Calculated properties

platinum digermanide [Cmce] / DFT-r2SCAN / elastic constant (C44) 46.7 GPa / elastic constant (C55) 20.2 GPa / elastic constant (C66) 4.4 GPa
Hf4VZn3 [P4/mmm] / DFT-r2SCAN (remark: metallic, and in good metals electrons carry most of the heat) / bulk over shear modulus 2.16 / longitudinal sound speed 4.26 km/s / transverse sound speed 2.28 km/s / mean sound speed 2.54 km/s / Debye temperature 289 K / minimum lattice thermal conductivity 0.72 W/(m K)
SrTiV2O8 [C2/m] / r²SCAN shifted to the HSE06 gap / refractive index at long wavelengths 2.06 / electronic permittivity 4.23 / refractive index at 589 nm 2.13 / birefringence at long wavelengths 0.036 / birefringence at 589 nm 0.031 / Abbe number 19
Mo5Rh6Pd [Immm] / DFT-r2SCAN / width of hyperbolic range 0.00 eV / mean interband ε2 from 800 to 2500 nm 86
Cu6OF11 [P1] / DFT-r2SCAN / electron mass (at 5° from a) 1.3 m_e / electron mass (at 5° from the normal to the ac plane) 6.1 m_e
potassium hexabromoplatinate(IV) [C2/m] / r²SCAN+rVV10 / hole mass (at 12° from the normal to the bc plane) 1.8 m_e / hole mass (along b) 2.0 m_e / hole mass (at 12° from c) 2.2 m_e
Sc3IrGa5(10-10) surface [P-62m], 22.8 Å film / DFT-HSE06 / calculated band gap 0.0 eV
Hf3ZrS8 [R-3m] / r²SCAN+D3(BJ) / hole mass (harmonic mean over directions) 0.774 m_e